half-Heusler ScAuSn in F-43m, (100) surface by r2SCAN => surface energy 1.3 J/m²
CaCu₂In in Pmma by PET-OMat-S (machine-learned potential) (remark: without LO-TO splitting) => highest zone-center phonon 218 cm⁻¹
MgMn₄O₈ in Pc by r2SCAN+U => formation energy -2.1 eV per atom
cyclododecasulfur (S), (001)-plane biaxial strain: +1.5% by GW (G0W0 from r2SCAN) => calculated band gap 3.8 eV; vs observed: unstrained S (native sulfur, Fddd): band gap = 2.6 eV (approximate)
Mo₃BN₆ in Cmc2₁, treated as non-magnetic by r2SCAN => formation energy -0.2 eV per atom
LiCoMnO₄ in Imma by r2SCAN+U => mean Bader basin volume (Li) 3.0 Å³, mean Bader basin volume (Co) 7.2 Å³, mean Bader basin volume (Mn) 6.6 Å³, mean Bader basin volume (O) 12.0 Å³
Sc4FeSb in C2/c by r2SCAN => volume 22 Å³ per atom
Y3CuSiS7 in P63, Cu on Y's site by r2SCAN with HSE06 band edges => transition level above valence band (-1/-2) 1.37 eV, transition level below conduction band (-1/-2) 1.38 eV
Zr₂TiPd₄As₄ in Pm by r2SCAN with spin–orbit coupling (remark: The undoped crystal's own electrons and holes change the coefficient by 10 μV/K or more up to 10²⁰ per cm³ at 300 K, up to 10²¹ at 600 K and up to 10²¹ at 900 K, and the second set's often at heavier doping and lower temperature too. Those values, of which some even have their sign reversed, hang on the overlap, and on giving electrons and holes the same relaxation time. r2SCAN can close a real gap. HSE06 gives these bands no gap) => undoped conductivity over relaxation time (300 K) 23 ×10¹⁸ per Ω m s, undoped conductivity over relaxation time (600 K) 26 ×10¹⁸ per Ω m s, undoped conductivity over relaxation time (900 K) 29 ×10¹⁸ per Ω m s
CuMg₁₄AlO₁₆ in P4/mmm by r2SCAN with spin–orbit coupling (remark: The undoped crystal's own electrons and holes change the coefficient by 10 μV/K or more up to 10¹⁹ per cm³ at 900 K, and the second set's often at heavier doping and lower temperature too. Those values, of which some even have their sign reversed, hang on the gap, and on giving electrons and holes the same relaxation time. r2SCAN usually makes a gap too narrow. HSE06 gives these bands a gap of 2.36 eV) => undoped Seebeck coefficient (600 K) -675 μV/K, undoped Seebeck coefficient (900 K) -468 μV/K
K₂PdF₃Br in Amm2 by PBEsol (remark: doubtful) => hole mass (harmonic mean over directions) 1.668 m_e
BaLa2In2 in P4/mbm by r2SCAN => mean spins with what they induce (La) 0.15 μB
Gd₂HfO₅ in Cmcm by r2SCAN shifted to the HSE06 gap => refractive index at 589 nm (along a) 1.90, refractive index at 589 nm (along b) 1.95, refractive index at 589 nm (along c) 1.93
Na₂Y(CO₃)F₃ in Pbca by r2SCAN+rVV10 => shear modulus 31 GPa, Young's modulus 82 GPa
Nb₂RuMo₂ in I4/mmm by HSE06 => calculated band gap 0.0 eV
Ti₅NbBi₂ in P-4m2, (001)-oriented surface, top layer Bi, then 2 Ti by r2SCAN => work function 3.7 eV
Hf₂Rh₅Ge in Pbam by r2SCAN => quadrupole coupling size (Ge) 29.4 MHz, highest NQR line (Ge) 4.78 MHz
monoclinic Ga₂O₃, Li_{Ga}–Zr_{Ga} by r2SCAN => transition level above valence band (+2/+1) -0.31 eV, transition level above valence band (+1/0) 0.14 eV, transition level above valence band (0/-1) 0.48 eV
a-O-In-Ga-Zn (14.3 at.% In, 14.3 at.% Ga and 14.3 at.% Zn, balance O), Te_{In}, mean of the individual site values by HSE06 (remark: this method failed its lab check; a learned potential made the glass) => transition level above valence band (+3/+2) 1.84 eV, transition level below conduction band (+3/+2) 0.85 eV, transition level above valence band (+2/+1) 0.91 eV, transition level below conduction band (+2/+1) 1.78 eV, transition level above valence band (+3/+1) 1.37 eV, transition level below conduction band (+3/+1) 1.32 eV
Ru₂Pt in I4/mmm by r2SCAN => electrons per atom (filled shells, Ru 4d) 7.1, band centre from the Fermi level (filled shells, Ru 4d) -3.21 eV, electrons per atom (filled shells, Pt 5d) 8.8, band centre from the Fermi level (filled shells, Pt 5d) -3.98 eV
NbAsP in P2/c by optB88-vdW (remark: doubtful: it includes the strain energy of another functional's geometry) => formation energy -0.6 eV per atom
CeCuAl in P-62m by r2SCAN => plasma frequency 1.27 eV, rms Fermi velocity 1.08 ×10⁵ m/s, resistivity times mean free path 39.4 ×10⁻¹⁶ Ω m², lowest plasma frequency 1.05 eV, highest plasma frequency 1.61 eV, resistivity times mean free path along best axis 25.6 ×10⁻¹⁶ Ω m²
CdZn5Se6 in P3m1, on the lattice of MgZn5Se6 by r2SCAN => static dielectric constant 9
CrZrF6 in I4/mmm by r2SCAN with spin–orbit coupling => orbital moments (spins along c, Cr) -0.039 μB